First-principles data

YBrF (R-3m); optB86b-vdW; volume of the unit cell (hexagonal axes): 396.7 Å³; number of atoms in the cell: 18; volume per atom: 22.04 Å³
Hf6CoS2 (P-62m); LDA; volume of the unit cell (9 atoms): 149.4 Å³; volume per atom: 16.60 Å³
IrPt4Ni5 (P4/mmm); r2SCAN; unit-cell volume (Z = 1): 130.1 Å³
Tl2VBr2Cl4 (C2/m); r2SCAN+U+rVV10; unit cell volume (Z = 2): 478.1 Å³; volume per atom: 26.56 Å³
tetragonal TlLi2Cl3 (P-4m2); HSE06; volume of the unit cell: 141.3 Å³; number of formula units Z: 1
Na4NiFe2O6 (C2/m); PBE+U; unit-cell volume (26 atoms): 363.5 Å³
monoclinic HfCu2Ca2S5 (C2/m); r2SCAN; unit-cell volume: 386.0 Å³; number of atoms in the cell: 20; volume per atom: 19.30 Å³
orthorhombic Ag2BaP4 (Fddd); r2SCAN; conventional cell volume (Z = 8): 1343 Å³